formula & symmetry & system & theory & remark & result & measured \\
\hline
Ag₁.₄₆₇Cu₀.₅₃₃ZnSnS₄ & I-42m, no. 121 & random solid solution & r2SCAN meta-GGA & - & average first-neighbour Ag–S interatomic distance 2.53 Å; average first-neighbour Cu–S interatomic distance 2.32 Å & - \\
Nb4SiC2 & Cmcm & - & r2SCAN meta-GGA & - & atomic volume 13.6 A^3/atom & - \\
YIrSn₃ & I4mm, no. 107 & - & r2SCAN meta-GGA & - & Y 4d orbital occupancy per atom 2.0; yttrium 4d band centre (filled states only, Fermi level at zero) -2.55 eV; Ir 5d orbital occupancy per atom 8.2; iridium 5d band centre (filled states only, Fermi level at zero) -3.24 eV; Sn 5s orbital occupancy per atom 1.4; tin 5s band centre (filled states only, Fermi level at zero) -7.87 eV & - \\
BaSm₂S₄ & Pnma, no. 62 & at 300 K & r²SCAN+rVV10 & - & κph 2.8 W/m·K; lattice thermal conductivity without isotope scattering 2.8 W/m·K; lattice thermal conductivity κL for 100 nm grains 1.9 W/m·K; lattice thermal diffusivity 1.9 mm²/s; CV per unit volume 1.46 MJ/(m³ K); heat-capacity-weighted mean anharmonic linewidth relative to frequency (%) 1.8 & - \\
TaNb₆Zn & Amm2, no. 38 & - & r2SCAN meta-GGA & - & enthalpy of formation 0.00 eV/atom & - \\
BaRhZn₂ & R-3m, no. 166 & - & GGA-PBEsol & - & electronic density of states near the Fermi level (within about 0.2 eV) 0.546 states/eV per atom; polycrystalline shear modulus in the Voigt-Reuss-Hill approximation 16.08 GPa; Hill-averaged Young's modulus 44.35 GPa; elastic constant C11 128.9 GPa; elastic constant C12 64.41 GPa; elastic constant C13 24.94 GPa & - \\
NaRb₂TlF₆ & R-3, no. 148 & -2.25% biaxial strain in the (0001) plane & GGA-PBEsol & - & wavenumber of the lowest-lying optical phonon at the Brillouin zone centre (negative if imaginary) -44.65 cm^-1; average electronic part of the relative permittivity 2.325; directionally averaged long-wavelength refractive index 1.525; refractive index difference ne − no 0.000 & - \\
Rh₇Pt₄Ga & P-1, no. 2 & - & r2SCAN meta-GGA & - & free-carrier plasma frequency 4.29 eV; RMS Fermi velocity 2.86 ×10⁵ m/s; ρλ 8.45 ×10⁻¹⁶ Ω m²; smallest intraband plasma frequency 3.79 eV; Drude plasma energy (maximum over directions) 4.99 eV; electrical resistivity times electron mean free path (ρ·λ) for transport along the best axis 6.74 ×10⁻¹⁶ Ω m² & - \\
Ba2Sr2Ag & P4/mmm & - & PET-OMat-S (machine-learned potential) & - & wavenumber of the lowest-lying optical phonon at the Brillouin zone centre (negative if imaginary) 29.63 cm^-1 & - \\
BePo & P6₃mc, no. 186 & - & r²SCAN+rVV10 & - & E_hull 6 meV/atom; atomisation energy per atom 3.28 eV/atom; density 7.25 g/cm3; formation energy E_f calculated with spin–orbit coupling (SOC) 0.016 eV/atom & BePo (sphalerite, F-43m): density = 7.3 g/cm³ \\
MgBe₂Te₃ & Cc, no. 9 & holes in the valence band & r²SCAN + SOC & - & Seebeck coefficient S at T = 900 K and doping concentration 1e+18 cm⁻³ 634 μV K⁻¹; Seebeck coefficient S at T = 900 K and doping concentration 1e+19 cm⁻³ 436 μV K⁻¹; Seebeck coefficient S at T = 900 K and doping concentration 1e+20 cm⁻³ 246 μV K⁻¹; Seebeck coefficient S at T = 900 K and doping concentration 1e+21 cm⁻³ 93 μV K⁻¹ & - \\
K₂LiTiAs₂ & Ibam, no. 72 & at 600 K & r²SCAN+rVV10 & - & median speed of heat-carrying phonons along the lowest-κ direction 1.4 km/s; median lifetime of phonons carrying heat along the worst-conducting direction 5.1 ps & - \\
Ta₃Ga₇ & C2/m, no. 12 & - & r2SCAN meta-GGA & - & absorptive part of the interband relative permittivity at 0.5 eV 78; absorptive part of the interband relative permittivity at 0.75 eV 48; absorptive part of the interband relative permittivity at 1 eV 40; absorptive part of the interband relative permittivity at 1.25 eV 35; absorptive part of the interband relative permittivity at 1.5 eV 29; absorptive part of the interband relative permittivity at 2 eV 23 & - \\
DyCr₂Ge₂ & I4/mmm, no. 139 & - & r2SCAN meta-GGA & - & Ge 4p orbital occupancy per atom 3.1; germanium 4p band centre (filled states only, Fermi level at zero) -3.12 eV & - \\
Ge–Te–S glass (48 at.% Ge, 37 at.% Te and 15 at.% S) & - & - & r²SCAN with HSE06's shift & a learned potential made the glass; this method failed a lab check: Tauc gap, between like materials & calculated Tauc gap 0.466 eV & - \\
MnFe₂Ni & I4/mmm, no. 139 & -1% biaxial strain in the (001) plane & HSE12s & doubtful: it relaxed to a cell whose proportions differ from the given one's by over 8% & magnetic moment 2.89 μ_B/atom & - \\
YMgB & Cmcm, no. 63 & - & r2SCAN meta-GGA & - & C11 123 GPa; C12 48.5 GPa; C13 15.6 GPa; C22 57.7 GPa; C23 32.3 GPa; C33 193 GPa & - \\
cubic NdZn (110)/monoclinic AlGa₃N₄ (010) [wurtzite (11-20)] interface & - & - & r²SCAN+rVV10 & - & minimum interfacial distance 2.08 Å; interfacial dipole -0.83 eV & - \\
SrAlON & Pca2₁, no. 29 & - & r2SCAN meta-GGA & - & longitudinal e_max 0.76 C/m²; highest longitudinal piezoelectric charge constant d 4.9 pC/N; highest shear-mode piezoelectric charge coefficient 8.6 pC/N; hydrostatic d coefficient magnitude 2.5 pC/N; piezoelectric voltage constant g33 maximized over crystal orientation 37.5 mV m/N; max. thickness-mode k² 1.8 % & - \\
Ge–Sb–Se glass (16 at.% Ge, 16 at.% Sb and 68 at.% Se) & - & - & r2SCAN meta-GGA & a learned potential made the glass & DC dielectric constant 12.846 & - \\
YPt₂Ge₂ & P4/nmm, no. 129 & - & r2SCAN meta-GGA & - & DOS at the Fermi level (SOC included) 0.50 per eV per atom & - \\
Gd₄Al₄O₁₁ & Pm, no. 6 & at 600 K & r2SCAN meta-GGA & - & cubic anharmonic force as a percentage of the harmonic force at classical thermal displacements 18; percentage contribution of four-phonon processes to the scattering of heat-carrying phonons 9; coherences' conductivity κC as a percentage of total lattice thermal conductivity 26 & - \\
Nd₃S₂I₅ & Pnma, no. 62 & - & HSE06 hybrid DFT & 4f levels left out & calculated direct gap Eg^dir 2.70 eV; calculated band-gap energy (incl. SOC) 2.48 eV & - \\
Rb₃In₃SnO₈ & R-3m, no. 166 & - & HSE06 hybrid DFT & - & calculated band-gap energy 3.72 eV & - \\